Calculations on SnV2O6 (P321) with r²SCAN yield a bulk modulus of 215 GPa. With r²SCAN, we obtain for Ce2Co12Si7 (P-6) a bulk modulus of 180 GPa.